## GaCr2O6 (P42/mnm)
r²SCAN+U results
O 2p orbital occupancy per atom: 4.8
O 2p-band center vs. EF (occupied states): -3.32 eV

## Ni2AgCu3 (P4/mmm)
r2SCAN meta-GGA results
a-axis length: 2.686 angstrom
theoretical density: 9.554 g cm⁻³
mean NN distance: 2.482 angstrom
mean interatomic distance between nickel and its 12 nearest neighbouring atoms: 2.523 angstrom

## TaFeRuZn intermetallic (F-43m)
r²SCAN + spin-orbit coupling results
orbital contribution to the Fe magnetic moment with spins oriented along the c axis: 0.048 μ_B
Fe orbital magnetic moment (spin quantization axis along a): 0.057 μ_B

## C6H8CdN10O4 (C2/c), (001) surface, ending in H over H, C, half a plane of N, O, CNH, C, 2 N and H
r²SCAN+rVV10 results
outward displacement of the outermost H atoms relative to the slab centre: 0.11 angstrom

## Sc2NiPt2 intermetallic (Immm)
r2SCAN meta-GGA results
bare plasma frequency ωpl: 3.84 eV
rms band velocity at the Fermi level: 3.23 ×10⁵ m/s
figure of merit ρ0λ: 12.2 ×10⁻¹⁶ Ω m²
minimum plasma energy ħω_p: 3.03 eV
largest intraband plasma frequency: 4.74 eV
product of bulk resistivity and mean free path (ρ0λ) along the optimal axis: 8.22 ×10⁻¹⁶ Ω m²

## TaW3 (Fm-3m), dilute Zr solute
r2SCAN meta-GGA results
remark: it replaces Ta
enthalpy of dissolution per solute atom at saturation: 0.90 eV
change in volume on solute incorporation: 2.4 Å³ per solute atom

## iridium silicide (Ir3Si2) (P-3m1)
SCAN results
E_form: -0.73 eV/atom

## Ag2SnGeS4 (Pmn2_1), silver monovacancy
HSE06 hybrid DFT results
(0/-) acceptor level above the valence band: 0.03 eV
(0/-) acceptor level below the conduction band: 2.16 eV

## yttrium palladium antimonide (YPd5Sb) (P4/mmm)
HSE06 hybrid DFT results
lowest zone-centre optic mode frequency (negative when imaginary): 98.71 cm-1

## lutetium iridium oxide (Lu6IrO12) (R-3), at T = 300 K
r2SCAN meta-GGA results
cubic force at classical thermal amplitudes (% of harmonic): 14
Γ_4ph as a percentage of Γ_total for heat-carrying phonons: 14
tunnelling contribution as a percentage of thermal conductivity: 10

## Hf2NbCo intermetallic (P4/mmm)
r2SCAN meta-GGA results
Vzz at the Hf nucleus: 1.48 ×10²¹ V/m²
ηQ(Hf): 0.00
abs(CQ) for Hf: 121 MHz
position of the highest-frequency peak in the hafnium NQR spectrum: 25.9 MHz
Vzz at the Nb nucleus: 0.42 ×10²¹ V/m²
ηQ(Nb): 0.00

## tin oxide (SnO) (Pmn2_1)
r²SCAN+rVV10 and r²SCAN results
Fröhlich coupling constant α for electrons: 0.715
conduction-band polaron binding energy: 41 meV
polaron effective mass m*p (electron): 0.40 mₑ
Fröhlich α (holes): 1.15
Eb (hole polaron): 67 meV
polaronic hole mass: 1.1 mₑ

## AuSbS2 (R-3m)
r²SCAN+rVV10 shifted to the HSE06 gap results
index of refraction at 589 nm for light polarized perpendicular to the c-axis: 3.79
refractive index at 589 nm for light polarized along c: 4.16

## Co2Ni2Pt intermetallic (C2/m)
r²SCAN + spin-orbit coupling results
Co orbital moment for magnetization along the b axis: 0.076 μ_B
m_orb(Co) for M ∥ [0.53 0 1]: 0.075 μ_B
m_orb(Pt) for M ∥ [0.53 0 1]: 0.095 μ_B

## rhodium tungsten oxide (Rh2WO6) (P4_2/mnm)
HSE06 + spin-orbit coupling results
undoped electrical conductivity over relaxation time along the a axis at 900 K: 0.0073 ×10¹⁸ per Ω m s
c-axis electrical conductivity per relaxation time σ/τ of the undoped material at 900 K: 0.0072 ×10¹⁸ per Ω m s

## thallium calcium lead iodide (Tl2CaPbI6) (R3)
r²SCAN+rVV10 results
E_hull: 54 meV/atom
energy of cohesion: 2.89 eV/atom
theoretical density: 5.37 g cm⁻³
formation energy with SOC: -0.949 eV/atom

## Y2Sc3Rh2 intermetallic (C2/m)
DFT (PBEsol) results
magnetization M: 0.00 μB per atom

## ZnAu2O4 (I41/a)
GW (G₀W₀@r²SCAN) results
computed minimum direct energy gap: 2.77 eV
quasiparticle residue at the top of the valence band: 0.76
quasiparticle renormalization factor Z at the CBM: 0.75
computed SOC-corrected band gap: 2.70 eV
computed lowest direct energy gap with spin–orbit effects: 2.74 eV

## Tl2HgPaBr6 (P1)
r²SCAN+rVV10 results
Pa 5f orbital occupancy per atom: 1.8
normalized first moment of the occupied Pa 5f projected density of states about the VBM: -1.26 eV
Br 4p orbital occupancy per atom: 5.3
normalized first moment of the occupied Br 4p projected density of states about the VBM: -3.39 eV

## amorphous Si54K30P16 oxide
r²SCAN+rVV10 results
remark: a learned potential made the glass
minimum thermal conductivity at 300 K (Cahill-Pohl model): 0.76 W/(m K)
high-temperature amorphous limit of thermal conductivity (Cahill–Pohl): 0.82 W/(m K)
speed of sound (longitudinal): 4.37 km s⁻¹
transverse sound velocity vt: 2.45 km s⁻¹

## gallium aluminum nitride (Ga3AlN4) (Pm), aluminum-on-gallium antisite, 1b site (0.0, 0.5, 0.5), under growth conditions most favorable to the defect
r²SCAN with HSE06 band edges results
formation energy for EF in the middle of the band gap: -0.09 eV

## Hf2Ti2C3 (C2/m)
r2SCAN meta-GGA results
L* (CIELAB colour): 71
CIE a*: 0.00
CIELAB b*: 0.00
colour coordinate C* (CIELAB): 0.00

## CrTiSbO6 (P4_2nm), at T = 300 K
r²SCAN+U results
median mean free path of heat carriers: 99 nm
median group velocity vg of the heat carriers: 4.2 km s⁻¹
thermal-conductivity-weighted median phonon lifetime: 20 ps

## Sc2PS (R-3m)
r2SCAN meta-GGA results
r2SCAN resistivity of a square wire of width 8 nm at 300 K: 31.5 μΩ-cm

## bismuth iron gallium oxide (Bi2FeGaO6) (P1)
r²SCAN+U results
elastic stiffness constant C24: -20.1 GPa
elastic stiffness constant C25: -5.0 GPa
elastic stiffness constant C26: -14.9 GPa
elastic stiffness constant C34: -19.8 GPa
elastic stiffness constant C35: -13.0 GPa
elastic stiffness constant C36: 3.6 GPa

## MgNbNi6 intermetallic (P4/mmm)
r2SCAN meta-GGA results
ħω_p (intraband, unscreened): 2.66 eV
minimum Drude plasma frequency over polarization directions: 1.78 eV
lowest plasmon frequency: 10.46 eV
negative of the ratio of the real to the imaginary part of the permittivity at 633 nm: 0.21
solar absorptance of an opaque sample: 36 %
T_vis of a 10 nm film: 14 %

## KAu(IO3)4 (P1)
r2SCAN meta-GGA results
E_hull: 0.0 meV/atom
energy of cohesion: 2.87 eV/atom
theoretical density: 5.20 g cm⁻³
formation energy with SOC: -0.449 eV/atom

## Cu11Al9 (P2/m)
r2SCAN meta-GGA results
Fermi-level density of states: 0.21 per eV per atom

## a-Si–B–O–N (37.3 at.% Si, 3.7 at.% B, 17.1 at.% O and 41.9 at.% N)
r²SCAN+rVV10 results
remark: a learned potential made the glass
harmonic cV at 500 K: 0.977 J/(g K)
harmonic cV at 600 K: 1.05 J/(g K)

## ScNbCo2Bi2 intermetallic (Pmn2_1), (100) slab, outermost layer ScNbCo2Bi2, subsurface ScNbCo2Bi2, from the bulk band edges
HSE06 hybrid DFT results
surface electron affinity: 3.18 eV

## hafnium titanium indium carbide (HfTi2InC) (P4/mmm)
DFT-LDA results
average volume per atom: 15.5 Å3/atom

## MgZn6Ga6 (P6/mmm)
r2SCAN meta-GGA results
Fermi-level density of states: 0.30 per eV per atom